Formula, Space group, Theory, Result
ordered Cd₀.₇₅Zn₀.₂₅Se₀.₅Te₀.₅, "P3m1, no. 156", vdW-DF2, volume of the conventional unit cell (8 atoms) 272.6 Å³; volume per atom 34.08 Å³
PtCu₂Al₄, "C2/m, no. 12", HSE06, volume of the conventional unit cell 200.2 Å³; number of formula units Z 2; volume per atom 14.30 Å³
Sn4PbSi3, R3m, PET-OMat-S (machine-learned potential), "volume of the conventional unit cell (hexagonal axes, Z = 3) 738.8 Å³"
Zr₄AgSnC₂, "P6̄m2, no. 187", MACE-MPA-0 (machine-learned potential), volume of the conventional unit cell (8 atoms) 141.9 Å³
PtPd₅, "P6̄2m, no. 189", PBEsol, volume of the conventional unit cell 87.96 Å³; number of formula units Z 1
ordered Mg₀.₅Zn₀.₅S, "I4̄2d, no. 122", r²SCANh, volume of the conventional unit cell (16 atoms) 337.8 Å³; volume per atom 21.11 Å³
Hf₃Si₃N₈, "R3̄m, no. 166", PET-OMat-S+D3(BJ) (machine-learned potential), volume of the conventional unit cell (hexagonal axes) 450.2 Å³; number of formula units Z 3
AlB2-type MnB₂, -, revPBE, volume of the conventional unit cell (Z = 1) 23.40 Å³
wurtzite ZnO, P63mc, BLYP, volume of the conventional unit cell 50.92 Å³; number of formula units Z 2
Pb2ZrTaO6, P4/mmm, r2SCAN, volume of the conventional unit cell (Z = 1) 139.2 Å³
CuCoB₂O₅, "C2/c, no. 15", r²SCAN+U, volume of the conventional unit cell 722.9 Å³; number of atoms in the cell 72; volume per atom 10.04 Å³
BaCdCl₄, "P4/nbm, no. 125", r²SCAN+rVV10, volume of the conventional unit cell 348.1 Å³; number of atoms in the cell 12
Pt3Cu2Au3B, P-62m, r2SCAN, volume of the conventional unit cell (9 atoms) 128.3 Å³
Co₂PdSn₄, "R3̄m, no. 166", PBEsol, volume of the conventional unit cell (hexagonal axes) 388.3 Å³; number of atoms in the cell 21; volume per atom 18.49 Å³
ordered Sn₀.₅Ge₀.₅S, "R3m, no. 160", PET-OMAD-S (machine-learned potential), volume of the conventional unit cell (hexagonal axes) 256.4 Å³; number of atoms in the cell 12; volume per atom 21.37 Å³
Ni, "Fm3̄m, no. 225", r²SCAN+rVV10, volume of the conventional unit cell (4 atoms) 41.56 Å³; volume per atom 10.39 Å³